Calculated properties

Q: What does DFT (r2SCAN) give for tetragonal IrRh3La2Si4 in #115 (remark: metallic, and in good metals electrons carry most of the heat)?
A: The bulk modulus divided by modulus of rigidity is 1.53, the speed of sound (longitudinal) is 5.51 km s⁻¹, the v_t is 3.26 km s⁻¹, the mean sound velocity v_m is 3.61 km s⁻¹, the Θ_D is 413 K and the minimum lattice contribution to the thermal conductivity is 0.99 W/mK.

Task: estimate the r2SCAN with HSE06 band edges result for a V_{Si} center in kesterite ZnAg2SiSe4 (in the growth regime where the defect forms most readily) (remark: further charges may be stable).
Answer: defect formation enthalpy with the Fermi energy at midgap 2.18 eV

Task: estimate the DFT (r2SCAN) result for TaNbO4 in P2/c.
Answer: V/N 12 Å³ per atom

Q: What does r2SCAN+rVV10 with HSE06 band edges give for Li2S(110) [Fm-3m]/CuGaS2(101) [I-42d]?
A: The VBM of Li2S relative to CuGaS2 is -1.34 eV and the CBM of Li2S relative to CuGaS2 is 0.800 eV.

Task: estimate the DFT (r2SCAN) result for monoclinic Mn2Zr2C3 in #12.
Answer: ρ × λ (worst axis) 301 ×10⁻¹⁶ Ω m²

Task: estimate the r2SCAN+rVV10 result for rhombohedral NpY3Tl4Se8 in #166.
Answer: V/N 29 Å³ per atom

Q: What does r2SCAN with HSE06 band edges give for a C_{As} center in orthorhombic SnZnAsP in #24 (in the growth regime where the defect forms most readily)?
A: The formation energy at the VBM for charge state 0 is 2.89 eV and the formation energy at the VBM for charge state -1 is 2.91 eV.

Task: estimate the DFT (r2SCAN) result for a monoclinic HgCu2GeSe3S(110) slab in #8 (Se-terminated, with Cu and S beneath and, on the other side, Hg-terminated, with Se and Cu beneath).
Answer: γ_avg 0.43 J m⁻² and mean surface stress (f_xx + f_yy)/2 (tension positive) 0.4 N/m

Task: estimate the DFT (r2SCAN) result for tetragonal Pt5NiV4 in #123.
Answer: theoretical band gap with SOC 0.00 eV

Q: What does DFT (r2SCAN) give for glassy Si30.6Sr4.2O65.3 (remark: a learned potential made the glass)?
A: The theoretical E_g including tail states is 4.744 eV.

Task: estimate the HSE06 + SOC result for hexagonal ZnSrSi in #194.
Answer: intrinsic Seebeck coefficient along the a axis at 300 K -7 uV/K, intrinsic Seebeck coefficient along the a axis at 600 K 2 uV/K, intrinsic Seebeck coefficient along the a axis at 900 K 11 uV/K, undoped c-axis Seebeck coefficient at 300 K -40 uV/K, undoped c-axis Seebeck coefficient at 600 K -66 uV/K and undoped c-axis Seebeck coefficient at 900 K -91 uV/K

Q: What does DFT (r2SCAN) give for Sc3Fe7B2 in R-3m?
A: The K_0 is 146 GPa.